DFT results

Q: What does DFT (PBEsol) give for Ga3AlN4 (Pm) (-1% biaxial strain in the (001) plane)?
A: The longest distance from Ga to its first shell of neighbours is 1.953 Å and the strain normal to the (001) plane is 0.641 %.